Computed values

When K3NiO3 (P21/m) is calculated with r²SCAN (remark: the magnetic order is undecided), the magnetic moment per formula unit is 3.00 μB.
When Li2MnO3 (Fddd) is calculated with r2SCAN+U, the net magnetic moment is 3.0 μB/formula unit.
When Sc6Fe2In (Immm) is calculated with r²SCAN, the total magnetic moment is 1.32 μB/formula unit.
When Nd2NiO4 (Fmmm) is calculated with GGA-PBEsol, the total magnetic moment is 0.00 μB per formula unit.
We ran r²SCAN on CoPd5Pb2Bi2Se4 (Cm) (remark: the magnetic order is undecided) and found that its magnetic moment is 0.00 μB per formula unit.
We ran GGA-PBEsol on Mg2Sc2Co (I4/mmm) (remark: doubtful: the k-mesh, or the interpolation on it, may be too coarse; other calculations of this phase find no net moment) and found that its magnetic moment is 0.56 μB per formula unit.
When CoGeTe (Pbca) is calculated with r²SCAN, the magnetic moment per formula unit is 0.00 μB.
When KZn2Sb2 (I4/mmm) is calculated with r²SCAN, the total magnetic moment is 0.00 μB per formula unit.
We ran r2SCAN+rVV10 on KCeAuS3 (Cmcm) and found that its net moment per formula unit is 0.00 μB.
When Li3In2 (R-3m) is calculated with optB86b-vdW, the total magnetic moment is 0.00 μB/formula unit.
When Hf3V8Cr (P3m1) is calculated with r²SCAN, the total magnetization per formula unit is 4.32 μ_B.
When LaRh5Si2 (Immm) is calculated with r²SCAN, the magnetic moment is 0.00 μB per formula unit.